First-principles data

Calculations on Sn9Ba7O24 (space group #160) with r²SCAN yield a calculated band gap of 1.28 eV.
With HSE06+BSE, we obtain for Ga2BaAs2O7 (space group #155) a binding energy of the lowest direct exciton of 1.234 eV, an energy of the lowest bright exciton of 4.247 eV and a refractive index at 589 nm with excitons of 1.899.
With r²SCAN, we obtain for Ir7Ba2O18 (space group #2) a bulk modulus of 146 GPa.
Calculations on AgIr3La2Ge4 (space group #115) with r²SCAN yield a nearest neighbours (Ir–Ge) of 2.44 Å, a nearest neighbours (Ag–Ge) of 2.59 Å and a nearest neighbours (La–Ge) of 3.26 Å.
With r²SCAN + spin-orbit coupling, we obtain for BaAlSiH (space group P3m1) (remark: The undoped crystal's own electrons and holes change the coefficient by 10 μV/K or more up to 10¹⁹ per cm³ at 900 K, and the second set's often at heavier doping and lower temperature too. Those values hang on the gap, and on giving electrons and holes the same relaxation time. r2SCAN usually makes a gap too narrow. HSE06 gives these bands a gap of 1.18 eV) a undoped Seebeck coefficient (600 K) of -335 μV/K and a undoped Seebeck coefficient (900 K) of -262 μV/K.
With r²SCAN + spin-orbit coupling, we obtain for mobile electrons in SnInTe (space group #166) (remark: The undoped crystal's own electrons and holes change the coefficient by 10 μV/K or more up to 10¹⁸ per cm³ at 300 K, up to 10¹⁸ at 600 K and up to 10¹⁹ at 900 K, and the second set's often at heavier doping and lower temperature too. Those values hang on the gap, and on giving electrons and holes the same relaxation time. r2SCAN usually makes a gap too narrow. HSE06 gives these bands a gap of 0.20 eV) a highest power factor over relaxation time (with a coefficient of at least 100 microvolt per K, 300 K) of 0.49 ×10¹⁰ W/(m K² s).
With r²SCAN, we obtain for Nb4CrS8 (space group #194) a highest mode slope of 4.3 cm-1/GPa, a highest mode Gruneisen parameter of 0.85, a least Gruneisen parameter of modes from 50 cm-1 of 0.3 and a bulk modulus of 80 GPa.
Calculations on ZrRuIrAl (space group F-43m) with PBEsol (remark: without LO-TO splitting) yield a highest zone-center phonon frequency of 286 cm⁻¹.
With r²SCAN, we obtain for rock-salt RbF (space group #225) a highest phonon frequency of 273 cm-1, a highest longitudinal phonon frequency at gamma of 273 cm-1, a mean phonon frequency of 130 cm-1, a Debye temperature of the mean phonon frequency of 250 K, a widest phonon gap of 34 cm-1 and a zero point energy of 24.2 meV/atom. As measured, RbF (Fm-3m) has a zone-centre LO phonon of 286 cm⁻¹ (infrared reflectivity oscillator fit) and a Debye temperature of 228 K.
Calculations on ZnRh2Fe (space group #225) with r²SCAN + spin-orbit coupling yield a spin magnetisation of 0.97 T.
Calculations on the (100) surface of Ba2Si5N8 (space group #31) (terminated by half a plane of Si2N4, with Ba2Si3N4 beneath) with r²SCAN yield an outer atoms move out from slab middle (Si) of -0.28 Å.
Calculations on RhRuZrMg (space group #99) with PBEsol yield a bulk modulus of 154 GPa.
With HSEsol, we obtain for Zn2RbCsP2 (space group #164) a calculated band gap of 1.18 eV.
Calculations on Ag6La2Sr (space group #191) with r²SCAN yield an interband ε2 (3 eV) of 5.7 and an interband ε2 (5 eV) of 5.4.
With r²SCAN, we obtain for Zn2Au2Y2LaSi4 (space group #71) a reflectance (450 nm) of 48 %, a reflectance (550 nm) of 48 %, a reflectance (633 nm) of 48 % and a reflectance (650 nm) of 48 %.
With r²SCAN, we obtain for Sr2Pt5Ge3 (space group Ibam) a states at Fermi level with spin-orbit coupling of 0.40 per eV per atom.
With r²SCAN with HSE06 band edges, we obtain for a vacancy on the niobium sublattice in Aurivillius-phase Nb2Bi2SrO9 (space group #36) a unpaired electrons (charge +1) of 0.00, a unpaired electrons (charge 0) of 1, a unpaired electrons (charge -1) of 2, a unpaired electrons (charge -2) of 1, a unpaired electrons (charge -3) of 0.00 and a unpaired electrons (charge -5) of 0.00.
With r²SCAN, we obtain for Cu2Pd5Te (space group #139) a reflectance (450 nm) of 54 %, a reflectance (550 nm) of 58 %, a reflectance (633 nm) of 62 % and a reflectance (650 nm) of 64 %.
With r²SCAN+U, we obtain for CrCoTeO6 (space group #163) a volume of 10.7 Å³ per atom.
With r²SCAN+rVV10, we obtain for PtLa5Se4 (space group #139) a mean Bader charge (La) of 1.56 e, a mean Bader charge (Pt) of -1.82 e and a mean Bader charge (Se) of -1.50 e.
With r²SCAN, we obtain for Ce3Ni13B2 (space group P6/mmm) a magnetisation of 0.012 T and a spin polarisation at Fermi level of 32 %.
With SevenNet-0 (machine-learned potential), we obtain for AuLa2LiO2Te2 (space group #115) a lowest optical phonon at the zone centre (negative if imaginary) of 28.90 cm⁻¹.
With r²SCAN, we obtain for Au3Pd3Zr2 (space group #155) a permittivity at 633 nm (ε1) of 15 and a permittivity at 633 nm (ε2) of 30.
With HSE06, we obtain for cinnabar (HgS) (space group #154) (remark: doubtful: it includes the strain energy of another functional's geometry) a formation energy of -0.22 eV per atom. Experiment gives it a formation enthalpy of -58.2 kJ/mol, or -0.302 eV/atom (α (cinnabar), 298 K).